Calculated properties

compound	symmetry	experimental value	method	onset of strong absorption (10 per μm) [eV]	reflectance at 589 nm [%]	refractive index at 589 nm	extinction coefficient at 589 nm	refractive index at 193 nm	extinction coefficient at 193 nm
V2O5	Pnma	V2O5 (Pmmn): refractive index = 2.42	LC-ωPBE	9.320	8.423	1.818	0.000	1.993	0.000
CaMgTe₂Mo₂O₁₂	P-4	-	hybrid DFT (HSE06)	4.338	13.48	2.160	0.000	2.219	0.784
Sr₄GeSeBr₂	P2/m	-	DFT (r2SCAN)	1.495	22.88	2.539	0.803	1.863	0.984
MgZn₅S₆ (magnesium zinc sulfide)	C222	-	hybrid DFT (HSE06)	4.818	15.55	2.302	0.000	3.143	0.839